Calculated properties

Formula & Space group & Case & Method & Result & measured \\
\hline
K3TaF8 & P63mc & - & DFT (r2SCAN) & isochoric heat capacity CV at T = 50 K 74 J/(mol K); isochoric heat capacity CV at T = 100 K 148 J/(mol K); isochoric heat capacity CV at T = 200 K 224 J/(mol K); isochoric heat capacity CV at T = 298 K 258 J/(mol K); isochoric heat capacity CV at T = 600 K 287 J/(mol K); isochoric heat capacity CV at T = 1000 K 295 J/(mol K) & - \\
normal spinel MgAl2O4 & - & - & r2SCAN, harmonic & upper edge divided by lower edge of the lowest-frequency gap in the r2SCAN phonon spectrum (set to 1 without a gap) 1; ZPVE (r²SCAN) 88.1 meV atom⁻¹; phonon entropy at 298 K calculated with r2SCAN 79.1 J/(mol K) & standard entropy 80.59 J/(mol K) (298 K) \\
Y3Mg3CuAgAu & P-6 & - & DFT (r2SCAN) & hull distance 0.0 meV atom⁻¹; cohesion energy 3.49 eV per atom; electronic DOS g(EF) 0.72 per eV per atom; Sommerfeld parameter γ from the bare DOS at EF 15.21 mJ/(mol K²); crystal density 5.80 g/cm³; ΔHf (incl. SOC) -0.428 eV per atom & - \\
Sr5(AsO4)3F & P63/m & - & DFT (r2SCAN) & isochoric heat capacity CV at T = 50 K 99 J/(mol K); isochoric heat capacity CV at T = 100 K 220 J/(mol K); isochoric heat capacity CV at T = 200 K 344 J/(mol K); isochoric heat capacity CV at T = 298 K 407 J/(mol K); isochoric heat capacity CV at T = 600 K 483 J/(mol K); isochoric heat capacity CV at T = 1000 K 508 J/(mol K) & - \\
Ge5Se6 & C2/m & - & DFT (r2SCAN) & hull distance 113 meV atom⁻¹; cohesion energy 3.29 eV per atom; electronic DOS g(EF) 0.38 per eV per atom; Sommerfeld parameter γ from the bare DOS at EF 9.9 mJ/(mol K²); crystal density 5.54 g/cm³ & - \\
NiPd & C2/m & - & DFT (r2SCAN) & hull distance 44 meV atom⁻¹; cohesion energy 4.35 eV per atom; electronic DOS g(EF) 1.09 per eV per atom; Sommerfeld parameter γ from the bare DOS at EF 5.14 mJ/(mol K²); crystal density 10.62 g/cm³ & - \\
AlTa6C3S6 & C2/m & - & DFT (r2SCAN) & hull distance 23 meV atom⁻¹; cohesion energy 6.77 eV per atom; electronic DOS g(EF) 0.25 per eV per atom; Sommerfeld parameter γ from the bare DOS at EF 9.3 mJ/(mol K²); crystal density 9.13 g/cm³; ΔHf (incl. SOC) -1.024 eV per atom & - \\
Cr5Ir6Si & Immm & - & DFT (r2SCAN) & hull distance 0.0 meV atom⁻¹; cohesion energy 5.78 eV per atom; electronic DOS g(EF) 0.44 per eV per atom; Sommerfeld parameter γ from the bare DOS at EF 12.5 mJ/(mol K²); crystal density 14.77 g/cm³; ΔHf (incl. SOC) -0.367 eV per atom & - \\
YNiP2 & I-4m2 & - & PBEsol+DMFT & γ 3.304 mJ/(mol K²) & - \\
Hf2ZrTaN & P4/mmm & - & DFT (r2SCAN) & hull distance 89 meV atom⁻¹; cohesion energy 6.98 eV per atom; electronic DOS g(EF) 0.53 per eV per atom; Sommerfeld parameter γ from the bare DOS at EF 6.25 mJ/(mol K²); crystal density 12.06 g/cm³; ΔHf (incl. SOC) -0.754 eV per atom & - \\
TiWPtAl3 & Amm2 & -2% uniaxial strain along [010] & PBEsol+DMFT & γ 3.606 mJ/(mol K²) & - \\
Nb4TiC3 & P63/mmc & at 16 GPa & PBEsol+DMFT & γ 17.096 mJ/(mol K²) & - \\
Zr2NbIn & P4/mmm & - & DFT (r2SCAN) & hull distance 42 meV atom⁻¹; cohesion energy 5.27 eV per atom; electronic DOS g(EF) 0.87 per eV per atom; Sommerfeld parameter γ from the bare DOS at EF 8.24 mJ/(mol K²); crystal density 7.59 g/cm³ & - \\
TiRu2Ge & Fm-3m & - & DFT (PBEsol) & lowest zone-center optical phonon frequency (negative if imaginary) 209.6 cm⁻¹; average linear CTE at 300 K 7.178 ×10⁻⁶ K⁻¹; macroscopic Grüneisen parameter at 300 K 1.945; isobaric heat capacity at 300 K 92.76 J/(mol K); S(298.15 K) 108.28 J/(mol K) & - \\
La5AuAl19 & I4mm & - & DFT (r2SCAN) & hull distance 5 meV atom⁻¹; cohesion energy 4.10 eV per atom; electronic DOS g(EF) 0.51 per eV per atom; Sommerfeld parameter γ from the bare DOS at EF 29.8 mJ/(mol K²); crystal density 4.41 g/cm³; ΔHf (incl. SOC) -0.455 eV per atom & - \\
V3SiGe5 & C2 & - & PBEsol+DMFT & γ 22.986 mJ/(mol K²) & - \\
Nb2WSeS5 & Cm & - & r2SCAN+rVV10 & hull distance 31 meV atom⁻¹; cohesion energy 5.51 eV per atom; electronic DOS g(EF) 0.57 per eV per atom; Sommerfeld parameter γ from the bare DOS at EF 12.06 mJ/(mol K²); crystal density 5.77 g/cm³; ΔHf (incl. SOC) -1.057 eV per atom & - \\
MoTe2O7 & P2_1/c & - & DFT (r2SCAN) & isochoric heat capacity CV at T = 50 K 39 J/(mol K); isochoric heat capacity CV at T = 100 K 88 J/(mol K); isochoric heat capacity CV at T = 200 K 152 J/(mol K); isochoric heat capacity CV at T = 298 K 188 J/(mol K); isochoric heat capacity CV at T = 600 K 228 J/(mol K); isochoric heat capacity CV at T = 1000 K 241 J/(mol K) & - \\
IrCo2GeSi2 & Amm2 & - & PBEsol+DMFT & γ 12.384 mJ/(mol K²) & - \\
Ca2In5Bi5 & C2/m & - & r2SCAN+rVV10 & hull distance 108 meV atom⁻¹; cohesion energy 2.78 eV per atom; electronic DOS g(EF) 0.29 per eV per atom; Sommerfeld parameter γ from the bare DOS at EF 8.2 mJ/(mol K²); crystal density 7.79 g/cm³; ΔHf (incl. SOC) -0.245 eV per atom & - \\
Ni5Ag3 & Fmmm & -2.4% uniaxial strain parallel to [100] & PBEsol+DMFT & γ 129.12 mJ/(mol K²) & - \\
ThWO4(TeO3) & P21/c & - & DFT (r2SCAN) & isochoric heat capacity CV at T = 50 K 41 J/(mol K); isochoric heat capacity CV at T = 100 K 90 J/(mol K); isochoric heat capacity CV at T = 200 K 154 J/(mol K); isochoric heat capacity CV at T = 298 K 189 J/(mol K); isochoric heat capacity CV at T = 600 K 229 J/(mol K); isochoric heat capacity CV at T = 1000 K 242 J/(mol K) & - \\
TiTaCN & R3m & (11-20) facet, 6.1 Å thick film & PBEsol+DMFT & γ 4.784 mJ/(mol K²) & - \\
Pr2Al3Ge4 & Cmce & - & DFT (r2SCAN) & hull distance 58 meV atom⁻¹; electronic DOS g(EF) 0.24 per eV per atom; Sommerfeld parameter γ from the bare DOS at EF 5.04 mJ/(mol K²); crystal density 5.90 g/cm³ & - \\
AlVO4 & P3_121 & element: V & a learned potential, harmonic, on a structure that the potential relaxed and DFT didn't & upper-to-lower edge frequency ratio of the lowest phonon band gap (machine-learning potential, 1 if no gap) 1.05; ZPE (MLIP) 84.7 meV atom⁻¹; MLIP vibrational entropy S_vib at 298 K 110.4 J/(mol K); V phonon band center (MLIP) 428 cm⁻¹ & - \\
La2RhIr4Ge3 & P-4m2 & - & DFT (r2SCAN) & hull distance 69 meV atom⁻¹; cohesion energy 6.10 eV per atom; electronic DOS g(EF) 0.45 per eV per atom; Sommerfeld parameter γ from the bare DOS at EF 10.6 mJ/(mol K²); crystal density 12.15 g/cm³; ΔHf (incl. SOC) -0.747 eV per atom & - \\
Ti2VSe6 & C2/m & two-dimensional (2D) nanosheet, 2-layer stack & PBEsol+DMFT & γ 27.648 mJ/(mol K²) & - \\
ordered Hf0.5Ti0.5Mn & P4/mmm & - & DFT (r2SCAN) & hull distance 78 meV atom⁻¹; cohesion energy 4.44 eV per atom; electronic DOS g(EF) 1.12 per eV per atom; Sommerfeld parameter γ from the bare DOS at EF 5.28 mJ/(mol K²); crystal density 8.53 g/cm³; ΔHf (incl. SOC) -0.072 eV per atom & - \\
MgHfPd3 & Cm & - & DFT (r2SCAN) & hull distance 95 meV atom⁻¹; cohesion energy 4.76 eV per atom; electronic DOS g(EF) 0.49 per eV per atom; Sommerfeld parameter γ from the bare DOS at EF 5.80 mJ/(mol K²); crystal density 10.58 g/cm³; ΔHf (incl. SOC) -0.688 eV per atom & - \\
Ge5F12 & P21/c & - & r2SCAN+rVV10 & 50 K vibrational entropy 61 J/(mol K); 100 K vibrational entropy 165 J/(mol K); 200 K vibrational entropy 343 J/(mol K); 298 K vibrational entropy 479 J/(mol K); 600 K vibrational entropy 750 J/(mol K); 1000 K vibrational entropy 960 J/(mol K) & - \\
MgSc3Fe2 & P4/mmm & (110) facet, 6.6 Å thick film & PBEsol+DMFT & γ 79.26 mJ/(mol K²) & - \\
Ti4AlCN2 & P6_3/mmc & - & DFT (r2SCAN) & hull distance 9 meV atom⁻¹; cohesion energy 6.34 eV per atom; electronic DOS g(EF) 0.43 per eV per atom; Sommerfeld parameter γ from the bare DOS at EF 8.08 mJ/(mol K²); crystal density 4.69 g/cm³ & - \\